Computed values

[r2SCAN with HSE06 band edges] BiZn2VO6 in P-1, Zn vacancy, site 2i at 0.28 0.91 0.59 (remark: further charges may be stable): zero phonon line (electron capture at charge -1) = 2.72 eV, relaxation energy (electron capture at charge -1) = 0.88 eV, mean phonon energy (electron capture at charge -1) = 46 meV, lower bound on the Huang Rhys factor (electron capture at charge -1) = 19.4, classical barrier to nonradiative capture (electron capture at charge -1) = 0.96 eV, emission peak if radiative (electron capture at charge -1) = 1.84 eV